Simulation summary

Hg2SrO2Cl2 (space group P21/c), Cl antisite on the O site, crystallographic site 4e, x/a = 0.33, y/b = 0.08, z/c = 1.0; HSE06; (−1/+1) transition level above the valence band 2.50 eV; (−1/+1) transition level below the conduction band 0.58 eV
ZnMgLa2Te5 (space group Cmc21), vacant Mg site; HSE06 (remark: further charges may be stable); (0/+2) transition level above the valence band 0.12 eV; (0/+2) transition level below the conduction band 1.25 eV
V2BaTeO8 (space group P21/c), Te antisite on the Ba site; HSE06 (remark: From another starting structure this defect rearranged the whole cell, so a lower form exists, its energies are upper limits, and its levels may be wrong); (+2/+4) transition level above the valence band 1.06 eV; (+2/+4) transition level below the conduction band 2.82 eV; (+1/+2) double donor level above the valence band 1.67 eV; (+1/+2) double donor level below the conduction band 2.21 eV
MgCa2Li4Si2N6 (space group C2/m), vacant N site, 8j site at (0.18, 0.14, 0.25); DD-RSH-CAM (remark: further charges may be stable); (+2/+3) triple donor level above the valence band 0.99 eV; (+2/+3) triple donor level below the conduction band 4.55 eV; (+1/+2) double donor level above the valence band 1.50 eV; (+1/+2) double donor level below the conduction band 4.04 eV; (0/+1) donor level above the valence band 4.28 eV; (0/+1) donor level below the conduction band 1.27 eV